Task: estimate the the study of doping limits (r²SCAN+rVV10, against HSE06's band edges) result for V2O5 (vanadia) [Pnma].
Answer: n-type doping limit below the conduction-band bottom -0.30 eV, p-type doping limit above the valence-band top 2.00 eV and lower doping limit -0.30 eV

Q: What does the study of doping limits (r²SCAN, against HSE06's band edges) give for SrGaSbO5 [C2/c]?
A: The n-type doping limit below the conduction-band bottom is -0.18 eV and the p-type doping limit above the valence-band top is 1.28 eV.

Task: estimate the the study of doping limits (r²SCAN+rVV10, against HSE06's band edges) result for Cu2Cd3P10 [R3m].
Answer: n-type doping limit below the conduction-band bottom 0.40 eV, p-type doping limit above the valence-band top 0.80 eV and lower doping limit 0.40 eV

Q: What does the study of doping limits (r²SCAN, against HSE06's band edges) give for Al2CS [I-42d]?
A: The n-type doping limit below the conduction-band bottom is -0.77 eV, the p-type doping limit above the valence-band top is 1.17 eV and the higher doping limit is 1.17 eV.